DFT results

Compound; Space group; Functional; Result
rhombohedral Ba2AgO2I; R-3m; DFT-r2SCAN; "cell volume (hexagonal axes) 518.3 Å³; number of formula units Z 3"
MgIr2Ga; Fm-3m; PET-OMat-S (machine-learned potential); "conventional cell volume (Z = 4) 231.6 Å³; volume per atom 14.48 Å³"
BiPoI; P3m1; r2SCAN+rVV10; "unit cell volume 117.6 Å³; number of formula units Z 1"
orthorhombic TaMo4W; Amm2; PET-OMat-S (machine-learned potential); "conventional cell volume 194.4 Å³; number of formula units Z 2"
tetragonal Mg2GeN2; P42/mbc; DFT-PBEsol; "conventional cell volume 472.8 Å³; number of atoms in the cell 40; volume per atom 11.82 Å³"
hexagonal Zn2WMoN4; P-6m2; DFT-PBEsol; "conventional cell volume 77.53 Å³; number of formula units Z 1"
orthorhombic BaPa2TiN5; Immm; DFT-r2SCAN; "volume of the conventional unit cell (Z = 2) 263.9 Å³; volume per atom 14.66 Å³"
B3 magnesium telluride; -; PBE+D3; volume of the unit cell (8 atoms) 269.9 Å³